DFT results

Al$_{3}$IrV$_{12}$ (space group Pmmm) by DFT (r2SCAN) -> energy above hull 66 meV/atom, cohesive energy 4.91 eV/atom, states at Fermi level 1.17 per eV per atom, unenhanced Sommerfeld coefficient 44.2 mJ/(mol K²), density 6.76 g/cm³, formation energy with spin-orbit coupling -0.286 eV/atom
Co$_{2}$NbZn (space group Fm-3m), biaxial ε$_{∥}$ = +1.2%, (001) plane by PBEsol+DMFT -> electronic heat capacity coefficient γ 17.452 mJ/(mol K²)
glassy 33.3Ta$_{2}$O$_{5}$–66.7TiO$_{2}$ (mol%) by r2SCAN+rVV10 (remark: a learned potential made the glass) -> vibrational entropy at 300 K 2.25 k_B per atom, zero-point energy 73.4 meV/atom
VO$_{2}$ (vanadium dioxide) (space group Pnnm), using the MnO$_{2}$ cell parameters by PBEsol+DMFT -> electronic heat capacity coefficient γ 19.752 mJ/(mol K²)
GaRhSr (space group P4/nmm), biaxial ε$_{∥}$ = +1.5%, (001) plane by PBEsol+DMFT -> electronic heat capacity coefficient γ 1.866 mJ/(mol K²)
double perovskite barium nickel tungstate (Ba2NiWO6) by r2SCAN+U -> vibrational entropy (50 K) 17 J/(mol K), vibrational entropy (100 K) 63 J/(mol K), vibrational entropy (200 K) 154 J/(mol K), vibrational entropy (298 K) 228 J/(mol K), vibrational entropy (600 K) 382 J/(mol K), vibrational entropy (1000 K) 505 J/(mol K)
Cr$_{3}$VW$_{2}$ (space group P4/mmm) by DFT (r2SCAN) -> energy above hull 132 meV/atom, cohesive energy 5.09 eV/atom, states at Fermi level 0.36 per eV per atom, unenhanced Sommerfeld coefficient 5.10 mJ/(mol K²), density 11.93 g/cm³, formation energy with spin-orbit coupling 0.090 eV/atom
MgCu4P2 (space group P42/mnm) by DFT (r2SCAN) -> energy above hull 10 meV/atom, cohesive energy 3.70 eV/atom, states at Fermi level 0.14 per eV per atom, unenhanced Sommerfeld coefficient 2.38 mJ/(mol K²), density 5.97 g/cm³
ordered Hf$_{0.5}$Zr$_{1.5}$MoSi$_{2}$ (space group Amm2), biaxial ε$_{∥}$ = +1%, (001) plane by PBEsol+DMFT -> electronic heat capacity coefficient γ 4.155 mJ/(mol K²)
Rh3Si4 (space group Pnma) by DFT (r2SCAN) -> energy above hull 0.0 meV/atom, cohesive energy 5.74 eV/atom, states at Fermi level 0.12 per eV per atom, unenhanced Sommerfeld coefficient 2.03 mJ/(mol K²), density 7.04 g/cm³ [experiment: density 7.075 g/cm³ (orthorhombic, X-ray density)]
BiLaO$_{4}$Th$_{2}$ (space group P4/nmm) by r2SCAN, harmonic, at constant volume -> harmonic heat capacity at 298 K by r2SCAN 173.6 J/(mol K)
Ga$_{2}$Te$_{5}$ (digallium pentatelluride) (space group I4/m) by DFT-PBEsol -> entropy at 298.15 K 310.73 J/(mol K)